| compound | space group | case | method | remark | result |
|---|---|---|---|---|---|
| tetragonal CSe2 | P42/mnm, tetragonal | - | HSE | - | theoretical band gap Eg 2.9 eV |
| monoclinic YSc2 | C2/m, monoclinic | - | r²SCAN | - | intraband plasma frequency 1.78 eV; √⟨v_F²⟩ 2.14 ×10⁵ m/s; ρλ 34.2 ×10⁻¹⁶ Ω m²; lowest Drude plasma frequency 1.23 eV; largest intraband plasma frequency 2.41 eV; resistivity × MFP along the best axis 18.8 ×10⁻¹⁶ Ω m² |
| monoclinic Zn2MoO4(TeO3) | P21, monoclinic | oxygen self-interstitial | HSE | - | transition level (2+/0) above Ev 1.17 eV; transition level (2+/0) below Ec 3.63 eV; transition level (0/2−) above Ev 2.84 eV; transition level (0/2−) below Ec 1.96 eV |
| tetragonal BaSb2O6 | P4/mmm, tetragonal | - | PET-OMAD-S (machine-learned potential) | - | lowest optical-branch frequency at the BZ center (negative for an imaginary mode) 93.75 1/cm |
| trigonal AgInP2Se6 | P-31c, trigonal | bromine at the selenium position, in the growth regime where the defect forms most readily | r2SCAN+rVV10 with HSE06 band edges | - | formation energy (EF = Eg/2) 1.17 eV |
| YScGaN3 | Imm2 | - | LAK | - | CBM effective mass 0.42 m₀ |
| C3H9O3NS | P212121 | - | r2SCAN+D4 | - | incompressibility 18 GPa |
| Cs2Ac2ZrSe6 | C2/m | Tm on Ac's site | r2SCAN+rVV10 with HSE06 band edges | - | 0–0 transition energy for electron capture starting from charge state +1 2.17 eV; Franck-Condon shift dFC for capture of an electron by a center of charge +1 0.94 eV; mean phonon energy Eph for capture of an electron by the +1 charge state 18 meV; Huang–Rhys factor (lower bound) for electron capture in the +1 charge state 53.0; classical CC-diagram barrier to nonradiative electron trapping by a defect of charge +1 0.40 eV; emission peak energy for radiative electron capture in charge state +1 1.23 eV |
| triclinic Ag2Zn2Mo3O12 | P1, triclinic | gap: HSE06, wavelength: 589, thickness: 500 | r2SCAN+U with independent particles and HSE06's gap, where absorption reaches 1 per μm | by direct transitions alone, 0.26 eV above the indirect gap | threshold energy hν for an absorption coefficient of 1 per micron 3.81 eV |
| rhombohedral CH2CoO3 | R-3, rhombohedral | - | r2SCAN+U+rVV10 | - | magnetization M 0.1 μ_B/atom |
| rhombohedral ordered ZnSe0.75S0.25 | R3m, rhombohedral | - | r²SCAN | - | mean linear expansion coefficient α at 1000 K 8.5 ×10⁻⁶ K⁻¹; mean linear expansion coefficient α at 1300 K 8.5 ×10⁻⁶ K⁻¹ |
| trigonal LiMgZnPS | P3m1, trigonal | - | GGA-PBEsol | - | magnetization M 0.0 μ_B/atom |
| Heusler Ru2MnSn | - | - | r²SCAN | - | minimum Ru–Mn interatomic distance 2.69 Å; minimum Ru–Sn interatomic distance 2.69 Å |
| MnFeAs4 | P2/m | - | r²SCAN | - | Bader partial charge averaged over Mn sites 0.79 e; Bader partial charge averaged over Fe sites 0.38 e; Bader partial charge averaged over As sites -0.29 e |
| NaBa4Pu3O12 | C2/m | - | r2SCAN+U | - | Pu-site μ_spin magnitude (incl. SOC) 2.50 μB; total spin moment M_spin with spin–orbit coupling (SOC) 2.87 μB per formula unit |
| CH4N3Rb | Pnma | - | r2SCAN+rVV10 | - | 1s-projected electron count per H site in the occupied bands 0.5; mean energy of the filled hydrogen 1s states measured from the valence band edge -7.53 eV |
| Y2HfN | Immm | on the lattice of Sc2HfN | r²SCAN | - | D(E) averaged from about 0.2 eV below to about 0.2 eV above EF 0.810 states/eV per atom; mean Fermi speed 3.342 10⁵ m/s |
| tetragonal Ti2CoNiPt2Al2 | P-4m2, tetragonal | - | r²SCAN | - | theoretical band-gap energy (incl. SOC) 0.00 eV |
| triclinic C16H10Cl4O6Zn | P-1, triclinic | hydrogen vacancy, 2i site at (0.5, 0.63, 0.51) | r2SCAN+rVV10 with HSE06 band edges | further charges may be stable | acceptor level (0/−) above Ev 2.13 eV; acceptor level (0/−) below Ec 2.15 eV |
| Mg2CdO3 | P-3m1 | - | r²SCAN | without LO-TO splitting | highest phonon wavenumber at q = 0 (without LO–TO splitting) 600 1/cm |
| rhombohedral PbSnTe2 | R-3m, rhombohedral | p-type conduction | HSE06+SOC | - | max. power factor/τ (Seebeck magnitude ≥ 100 μV/K, T = 300 K) 36 ×10¹⁰ W/(m K² s) |
| orthorhombic Sc6Zn5Ga | Cmmm, orthorhombic | - | r²SCAN | - | 4p-projected electron count per Ga site in the occupied bands 3.0; Ga 4p-band center vs. EF (occupied states) -2.25 eV |
| monoclinic Y3Ga2Si2 | C2/m, monoclinic | - | r²SCAN | - | imaginary dielectric function ε2 (interband only) at 3 eV 14; imaginary dielectric function ε2 (interband only) at 5 eV 9.5 |
| tetragonal La2ZnIn | P4/mmm, tetragonal | - | vdW-DF2 | - | D(E) averaged from about 0.2 eV below to about 0.2 eV above EF 1.006 states/eV per atom; mean Fermi speed 2.644 10⁵ m/s |
| monoclinic K2SmYO4 | P2/m, monoclinic | - | r²SCAN | - | atomic volume 17 A^3/atom |
| Ba3Pt2Zn2As4 | P-3m1 | (0001) surface | r²SCAN | - | surface energy 0.6 J/m² |
| tetragonal Sr2Pt3AlGe4 | P-4m2, tetragonal | - | r²SCAN | - | CIELAB lightness 74; a* coordinate in CIELAB color space 3; b* 6; CIELAB chroma C* 7 |
| glassy (HfO2)0.591(ZrO2)0.273(Ta2O5)0.085(Al2O3)0.051 | - | - | r2SCAN with HSE06's shift | a learned potential made the glass | theoretical band gap energy by the Tauc method 4.975 eV; index of refraction (n) for 633 nm light 2.107 |
| tetragonal V3Cr2Mn | P4/mmm, tetragonal | - | r²SCAN | - | CIELAB lightness 77; a* coordinate in CIELAB color space 1; b* -4; CIELAB chroma C* 4 |
| rhombohedral RbLi2YCl6 | R-3, rhombohedral | at p = 4 GPa | HSE06+BSE | - | Eb (lowest direct exciton) 1.712 eV; photon energy of the first optically allowed exciton resonance 5.267 eV; 589 nm refractive index with excitonic contributions included 1.816 |
| Ca7Si16O39 | R3 | - | GGA-PBEsol | - | magnetization M 0.0 μ_B/atom |
| orthorhombic YAgTeSe | Cmm2, orthorhombic | - | r2SCAN+rVV10 | - | vibrational free energy F_vib at T = 50 K 19 meV/atom; vibrational free energy F_vib at T = 100 K 11 meV/atom; vibrational free energy F_vib at T = 200 K -18 meV/atom; vibrational free energy F_vib at T = 298 K -59 meV/atom; vibrational free energy F_vib at T = 600 K -229 meV/atom; vibrational free energy F_vib at T = 1000 K -514 meV/atom |